Q: What does HSE06 give for SnMgP₂ in P4̄m2 (temperature: 300)?
A: The largest eigenvalue of the κ_l tensor at room temperature (HSE06 + BTE) is 31.93 W/mK, the directionally averaged lattice thermal conductivity κ_L of the isotopically pure crystal at room temperature from the HSE06 phonon BTE is 30.95 W/mK, the four-phonon scattering fraction for heat-carrying phonons at room temperature (BTE, HSE06) is 8.2 %, the Λ at κ_cum/κ_L = 0.5 (HSE06 phonon BTE, 300 K) is 206.1 nm, the lattice thermal conductivity along the a axis at room temperature from the Boltzmann transport equation with HSE06 is 31.93 W/mK and the lattice thermal conductivity along the b axis at room temperature from the Boltzmann transport equation with HSE06 is 31.93 W/mK.

Task: estimate the HSE06 result for LaGeBO5 in P31.
Answer: largest eigenvalue of the κ_l tensor at room temperature (HSE06 + BTE) 4.90 W/mK

Task: estimate the HSE06 result for HoOCl in P4/nmm (temperature: 300).
Answer: largest eigenvalue of the κ_l tensor at room temperature (HSE06 + BTE) 5.02 W/mK, directionally averaged lattice thermal conductivity κ_L of the isotopically pure crystal at room temperature from the HSE06 phonon BTE 3.70 W/mK, four-phonon scattering fraction for heat-carrying phonons at room temperature (BTE, HSE06) 12.1 %, Λ at κ_cum/κ_L = 0.5 (HSE06 phonon BTE, 300 K) 4.9 nm, lattice thermal conductivity along the a axis at room temperature from the Boltzmann transport equation with HSE06 5.02 W/mK and lattice thermal conductivity along the b axis at room temperature from the Boltzmann transport equation with HSE06 5.02 W/mK

Q: What does HSE06 give for CrMg₇S₈ in I4/mmm (temperature: 300) (remark: without scattering by spins, k-mesh untested)?
A: The largest eigenvalue of the κ_l tensor at room temperature (HSE06 + BTE) is 8.34 W/mK, the directionally averaged lattice thermal conductivity κ_L of the isotopically pure crystal at room temperature from the HSE06 phonon BTE is 8.01 W/mK, the lattice thermal conductivity along the a axis at room temperature from the Boltzmann transport equation with HSE06 is 8.34 W/mK, the lattice thermal conductivity along the b axis at room temperature from the Boltzmann transport equation with HSE06 is 8.34 W/mK and the HSE06 lattice thermal conductivity κ_lat in the c direction at room temperature from the phonon Boltzmann equation is 7.01 W/mK.

Q: What does HSE06 give for MnIn2O4 in Fd-3m (temperature: 300) (remark: without scattering by spins)?
A: The largest eigenvalue of the κ_l tensor at room temperature (HSE06 + BTE) is 19.18 W/mK, the directionally averaged lattice thermal conductivity κ_L of the isotopically pure crystal at room temperature from the HSE06 phonon BTE is 19.19 W/mK, the lattice thermal conductivity along the a axis at room temperature from the Boltzmann transport equation with HSE06 is 19.18 W/mK, the lattice thermal conductivity along the b axis at room temperature from the Boltzmann transport equation with HSE06 is 19.18 W/mK and the HSE06 lattice thermal conductivity κ_lat in the c direction at room temperature from the phonon Boltzmann equation is 19.18 W/mK.

When CuAlO2 (R-3m) is measured, the thermal conductivity is 3.5 W/(m K) (delafossite, 298 K, bulk material).
Q: What does HSE06 give for 3R-copper aluminum dioxide (temperature: 300)?
A: The largest eigenvalue of the κ_l tensor at room temperature (HSE06 + BTE) is 76.34 W/mK, the directionally averaged lattice thermal conductivity κ_L of the isotopically pure crystal at room temperature from the HSE06 phonon BTE is 61.78 W/mK, the four-phonon scattering fraction for heat-carrying phonons at room temperature (BTE, HSE06) is 9.0 %, the Λ at κ_cum/κ_L = 0.5 (HSE06 phonon BTE, 300 K) is 87.1 nm, the lattice thermal conductivity along the a axis at room temperature from the Boltzmann transport equation with HSE06 is 52.94 W/mK and the lattice thermal conductivity along the b axis at room temperature from the Boltzmann transport equation with HSE06 is 52.94 W/mK.